First-principles data

TiMnRuGa in F-43m, #216 was studied in r2SCAN, where its unit cell volume equals 224.2 Å³, its number of atoms in the cell equals 16 and its volume per atom equals 14.01 Å³.
Within r2SCAN, NaSrLaZn3O6 in Pna21, #33 is found to have a unit cell volume (48 atoms) of 638.4 Å³.